Al7Co6Pr7 (space group P4/mbm) by r²SCAN -> mean field temperature without 4f moments 386 K, Curie Weiss temperature without 4f moments -192 K, magnon bandwidth 275 meV, fastest magnon speed 49 km/s, slowest magnon speed 23 km/s